Simulation summary

At the DFT-r2SCAN level, tetragonal Ni₆SbTe₂ (space group I4mm) shows a reflectance at a wavelength of 450 nm of 42 %, a reflectance at a wavelength of 550 nm of 51 %, a reflectance at a wavelength of 633 nm of 58 % and a reflectance at a wavelength of 650 nm of 60 %.